{"compound": "GeSi2O6", "space_group": "C2", "method": "PET-OMAD-S (machine-learned potential)", "volume of the conventional unit cell [Å³]": 235.8, "number of formula units Z": 2}
{"compound": "SiC", "space_group": "No. 187", "method": "r²SCAN", "cell volume (Z = 1) [Å³]": 17.96}
{"compound": "CrNaF₄", "space_group": "No. 5", "method": "r2SCAN+U", "volume of the conventional unit cell [Å³]": 295.0, "number of formula units Z": 4}
{"compound": "AgBiS2", "space_group": "R-3m", "method": "r2SCANh", "cell volume (hexagonal axes) [Å³]": 267.1, "number of atoms in the cell": 12}
{"compound": "elpasolite YNaRb₂F₆", "method": "r²SCAN", "unit-cell volume (40 atoms) [Å³]": 686.0, "volume per atom [Å³]": 17.15}
{"compound": "V₂NaO₄", "space_group": "No. 227", "method": "MACE-MPA-0 (machine-learned potential)", "cell volume V [Å³]": 678.9, "number of atoms in the cell": 56}
{"compound": "Heusler InPd₂Lu", "method": "LDA", "conventional cell volume [Å³]": 280.0, "number of formula units Z": 4, "volume per atom [Å³]": 17.50}
{"compound": "ZnCd₂SeTe₂", "space_group": "No. 8", "method": "HSE", "unit cell volume (Z = 2) [Å³]": 370.9, "volume per atom [Å³]": 30.91}
{"compound": "ZnBe₃S₃Se", "space_group": "No. 156", "method": "SevenNet-0+D3(BJ) (machine-learned potential)", "cell volume V [Å³]": 127.7, "number of formula units Z": 1}
{"compound": "Sn₇SSe₅Te", "space_group": "No. 160", "method": "r²SCAN", "cell volume V (hexagonal axes, 42 atoms) [Å³]": 1179}
{"compound": "beta-DyH₂", "method": "r²SCAN", "cell volume V [Å³]": 139.1, "number of formula units Z": 4, "volume per atom [Å³]": 11.59}
{"compound": "Ac2ZnO4", "space_group": "I4/mmm", "method": "HSE", "volume of the unit cell (14 atoms) [Å³]": 223.4, "volume per atom [Å³]": 15.96}
{"compound": "Hf4TiC5", "space_group": "Immm", "method": "GGA-PBEsol", "unit cell volume (20 atoms) [Å³]": 237.6}
{"compound": "Nb₂Se₃", "space_group": "No. 156", "method": "r2SCAN+rVV10", "unit cell volume [Å³]": 101.5, "number of atoms in the cell": 5}
{"compound": "Zn₂RbBO₃Cl₂", "space_group": "No. 155", "method": "HSE", "cell volume V (hexagonal axes) [Å³]": 596.8, "number of formula units Z": 3}
{"compound": "TaNbO5", "space_group": "P1", "method": "MACE-MPA-0 (machine-learned potential)", "cell volume [Å³]": 101.2, "number of atoms in the cell": 7, "volume per atom [Å³]": 14.46}